{"compound": "PtAuBi3", "space_group": "P2_1/m", "method": "GAM", "remark": "doubtful: it relaxed to a cell whose proportions differ from the given one's by over 8%", "volume of the conventional unit cell (Z = 2) [Å³]": 294.8}
{"compound": "LuZr3N4", "space_group": "Cmmm", "method": "GGA-PBEsol", "volume of the conventional unit cell (Z = 2) [Å³]": 192.2}
{"compound": "Na2Ba6Nb2O9(PO4)2", "space_group": "P-3m1", "method": "HSE", "volume of the conventional unit cell [Å³]": 428.0, "number of formula units Z": 1}
{"compound": "In2NSb", "space_group": "P-4m2", "method": "PW91", "volume of the conventional unit cell (Z = 1) [Å³]": 98.33}
{"compound": "HfIn", "space_group": "Pnma", "method": "PET-OMAD-S (machine-learned potential)", "volume of the conventional unit cell (Z = 4) [Å³]": 174.9, "volume per atom [Å³]": 21.86}
{"compound": "SnSi5C6", "space_group": "Cm", "method": "GGA-PBE", "volume of the conventional unit cell (Z = 2) [Å³]": 272.1}
{"compound": "CsRb2UO4", "space_group": "C2/m", "method": "r2SCAN+U", "volume of the conventional unit cell [Å³]": 335.5, "number of formula units Z": 2}
{"compound": "HfCuIn", "space_group": "P-62m", "method": "PET-OMat-S (machine-learned potential)", "volume of the conventional unit cell [Å³]": 165.1, "number of atoms in the cell": 9, "volume per atom [Å³]": 18.35}
{"compound": "lithium iodide (LiI)", "space_group": "P6_3mc", "method": "PET-OMat-S (machine-learned potential)", "volume of the conventional unit cell [Å³]": 133.6, "number of atoms in the cell": 4, "volume per atom [Å³]": 33.39}
{"compound": "MgSiSb2", "space_group": "I-42d", "method": "HSE", "volume of the conventional unit cell (Z = 4) [Å³]": 481.0}
{"compound": "LaO3", "space_group": "Cmcm", "method": "r2SCAN+D3(BJ)-ATM", "volume of the conventional unit cell (Z = 4) [Å³]": 213.1}
{"compound": "RbSrCl3", "space_group": "Pnma", "method": "PET-MAD-S 1.6 (machine-learned potential)", "volume of the conventional unit cell (Z = 4) [Å³]": 672.2, "volume per atom [Å³]": 33.61}
{"compound": "ScSn2N3", "space_group": "P-3m1", "method": "PET-OMAD-S (machine-learned potential)", "volume of the conventional unit cell [Å³]": 78.11, "number of atoms in the cell": 6, "volume per atom [Å³]": 13.02}
{"compound": "ScAsO3", "space_group": "R3m", "method": "HSE", "volume of the conventional unit cell (hexagonal axes) [Å³]": 218.4, "number of formula units Z": 3}
{"compound": "Sr2Ga3Si4", "space_group": "Ibam", "method": "r²SCAN", "volume of the conventional unit cell (36 atoms) [Å³]": 786.2, "volume per atom [Å³]": 21.84}
{"compound": "RaSrAl4O8", "space_group": "Imm2", "method": "r²SCAN", "volume of the conventional unit cell (28 atoms) [Å³]": 394.0, "volume per atom [Å³]": 14.07}
{"compound": "Au6Sn2Bi3Sb", "space_group": "Amm2", "method": "GGA-PBEsol", "volume of the conventional unit cell (24 atoms) [Å³]": 571.3}
{"compound": "BiSb2O4I", "space_group": "P4/mmm", "method": "r²SCAN", "volume of the conventional unit cell (Z = 1) [Å³]": 145.1, "volume per atom [Å³]": 18.14}
{"compound": "La2HgO2Cl4", "space_group": "P-4m2", "method": "r²SCAN", "volume of the conventional unit cell [Å³]": 207.0, "number of formula units Z": 1, "volume per atom [Å³]": 23.00}
{"compound": "TiRhCu4", "space_group": "F-43m", "method": "LDA", "volume of the conventional unit cell (Z = 4) [Å³]": 287.9, "volume per atom [Å³]": 12.00}
{"compound": "Ca3PBrCl2", "space_group": "P4/mmm", "method": "GGA-PBEsol", "volume of the conventional unit cell [Å³]": 184.1, "number of formula units Z": 1}
{"compound": "LuAlSi2", "space_group": "P-3m1", "method": "GGA-PBEsol", "volume of the conventional unit cell [Å³]": 146.5, "number of formula units Z": 2}
{"compound": "Hg3(BH4)2Te2", "space_group": "C2", "method": "r2SCANh", "volume of the conventional unit cell [Å³]": 989.4, "number of atoms in the cell": 60, "volume per atom [Å³]": 16.49}
{"compound": "KLaTi2O6", "space_group": "Imm2", "method": "MACE-MPA-0+D3(BJ) (machine-learned potential)", "volume of the conventional unit cell [Å³]": 237.7, "number of formula units Z": 2, "volume per atom [Å³]": 11.89}
{"compound": "HoIrSb", "space_group": "Pnma", "method": "r²SCAN", "volume of the conventional unit cell [Å³]": 250.9, "number of atoms in the cell": 12}
{"compound": "BaLaCuS3", "space_group": "Pnma", "method": "r2SCAN+rVV10", "volume of the conventional unit cell (24 atoms) [Å³]": 591.6}
{"compound": "TiTa2Cu", "space_group": "P4mm", "method": "r²SCAN", "volume of the conventional unit cell (4 atoms) [Å³]": 64.94}
{"compound": "TiPt6Si4", "space_group": "P-6m2", "method": "r²SCAN", "volume of the conventional unit cell [Å³]": 165.2, "number of atoms in the cell": 11, "volume per atom [Å³]": 15.02}
{"compound": "RhNiSi4", "space_group": "R-3m", "method": "LDA", "volume of the conventional unit cell (hexagonal axes, Z = 3) [Å³]": 246.6, "volume per atom [Å³]": 13.70}
{"compound": "SnSiO4", "space_group": "P-3m1", "method": "SevenNet-0 (machine-learned potential)", "volume of the conventional unit cell [Å³]": 269.9, "number of formula units Z": 2, "volume per atom [Å³]": 22.50}
{"compound": "ordered AuSe0.5S0.5", "space_group": "Cm", "method": "r2SCAN+rVV10", "volume of the conventional unit cell (8 atoms) [Å³]": 180.0, "volume per atom [Å³]": 22.50}
{"compound": "MnVCl6", "space_group": "P1", "method": "r2SCAN+U+rVV10", "volume of the conventional unit cell (Z = 1) [Å³]": 185.9}